{"compound": "Hf17Ge18", "space_group": "P21", "method": "r2SCAN meta-GGA", "unit cell volume (70 atoms) [Å³]": 1298}
{"compound": "GaHfS4Cl", "space_group": "Pmmn", "method": "r²SCAN+rVV10", "volume of the unit cell [Å³]": 297.8, "number of atoms in the cell": 14}
{"compound": "Pd9AuSn2", "space_group": "P4/mmm", "method": "HSE06 hybrid DFT", "conventional cell volume (Z = 1) [Å³]": 190.2}
{"compound": "Y4Co4Ga", "space_group": "C2/m", "method": "r²SCAN+rVV10", "volume of the unit cell (Z = 2) [Å³]": 336.6, "volume per atom [Å³]": 18.70}
{"compound": "SrAg4AsBi", "space_group": "R3m", "method": "SevenNet-0 (machine-learned potential)", "volume of the conventional unit cell (hexagonal axes) [Å³]": 496.4, "number of atoms in the cell": 21, "volume per atom [Å³]": 23.64}
{"compound": "VWN2", "space_group": "R-3m", "method": "DFT (PBE)", "remark": "doubtful", "volume of the conventional unit cell (hexagonal axes) [Å³]": 114.6, "number of atoms in the cell": 12, "volume per atom [Å³]": 9.546}
{"compound": "Mo3Al", "space_group": "Immm", "method": "r²SCAN+SOC", "unit cell volume (8 atoms) [Å³]": 122.9}
{"compound": "Zn2GeSiAs4", "space_group": "P1", "method": "DFT (PBEsol)", "volume of the unit cell (16 atoms) [Å³]": 352.8}
{"compound": "inverse Heusler Mn2RuSn", "space_group": "F-43m", "method": "PET-OMat-S (machine-learned potential)", "unit-cell volume (16 atoms) [Å³]": 246.7}
{"compound": "Y6NiSiGe", "space_group": "P-6", "method": "MACE-MPA-0 (machine-learned potential)", "volume of the conventional unit cell [Å³]": 222.8, "number of formula units Z": 1, "volume per atom [Å³]": 24.75}
{"compound": "copper(II) oxide", "space_group": "Fm-3m", "method": "r²SCAN+rVV10", "unit cell volume (Z = 4) [Å³]": 72.93}
{"compound": "CaZn2P2", "space_group": "P-3m1", "method": "DFT-LDA", "unit-cell volume (Z = 1) [Å³]": 90.12}
{"compound": "CaMgF4", "space_group": "Cmmm", "method": "DFT-LDA", "cell volume [Å³]": 155.6, "number of atoms in the cell": 12}
{"compound": "Sr7Co2O10", "space_group": "Imm2", "method": "r2SCAN meta-GGA", "unit-cell volume [Å³]": 565.1, "number of formula units Z": 2}
{"compound": "MoGeSi", "space_group": "I4mm", "method": "r2SCAN meta-GGA", "volume of the conventional unit cell [Å³]": 85.14, "number of formula units Z": 2, "volume per atom [Å³]": 14.19}
{"compound": "Li2TlI3", "space_group": "P-4m2", "method": "DFT-LDA", "conventional cell volume [Å³]": 187.1, "number of formula units Z": 1}
{"compound": "NaAg2SI", "space_group": "Fmm2", "method": "r²SCAN+rVV10", "volume of the unit cell [Å³]": 957.6, "number of formula units Z": 8, "volume per atom [Å³]": 23.94}
{"compound": "Rb2Ba2Mg7Ga4F24", "space_group": "Fd-3m", "method": "r2SCAN meta-GGA", "cell volume V (Z = 8) [Å³]": 4215}
{"compound": "CdIn32Sn8S31", "space_group": "P1", "method": "HSEsol", "unit cell volume [Å³]": 1894, "number of formula units Z": 1, "volume per atom [Å³]": 26.30}
{"compound": "Ca2RhAg", "space_group": "P4/mmm", "method": "r2SCAN meta-GGA", "conventional cell volume (Z = 1) [Å³]": 87.80}
{"compound": "CoPt2Sn", "space_group": "P4/mmm", "method": "HSE06 hybrid DFT", "remark": "not the ground state", "volume of the unit cell [Å³]": 62.22, "number of formula units Z": 1}
{"compound": "Ir2PtCuAl4", "space_group": "C222", "method": "DFT-LDA", "unit cell volume (16 atoms) [Å³]": 214.2}
{"compound": "ZrPd5", "space_group": "Cmmm", "method": "mBEEF", "unit-cell volume [Å³]": 186.2, "number of formula units Z": 2}
{"compound": "SrCu2P", "space_group": "I-4m2", "method": "PET-OMat-S (machine-learned potential)", "unit cell volume [Å³]": 160.3, "number of atoms in the cell": 8}
{"compound": "HfZr2Ag", "space_group": "P4/mmm", "method": "r²SCAN+D3(BJ)", "unit-cell volume [Å³]": 84.09, "number of formula units Z": 1}
{"compound": "AgScIr2O6", "space_group": "P-1", "method": "r2SCAN meta-GGA", "unit cell volume (80 atoms) [Å³]": 940.8}
{"compound": "Pd9P", "space_group": "Cm", "method": "r2SCAN meta-GGA", "cell volume V (Z = 2) [Å³]": 308.6}
{"compound": "cotunnite (PbCl2)", "space_group": "Pnma", "method": "r²SCAN+rVV10", "volume of the conventional unit cell [Å³]": 309.5, "number of formula units Z": 4}
{"compound": "AgSn2Te3", "space_group": "P-3m1", "method": "r2SCAN meta-GGA", "cell volume [Å³]": 175.1, "number of formula units Z": 1}
{"compound": "Cs2CdGe4", "space_group": "F-43m", "method": "r²SCANh", "volume of the unit cell (28 atoms) [Å³]": 903.0}
{"compound": "BaAgP", "space_group": "P63/mmc", "method": "optB88-vdW", "unit cell volume (Z = 2) [Å³]": 161.5, "volume per atom [Å³]": 26.92}
{"compound": "LuAsS2", "space_group": "Cm", "method": "r2SCAN meta-GGA", "unit cell volume (Z = 4) [Å³]": 418.2}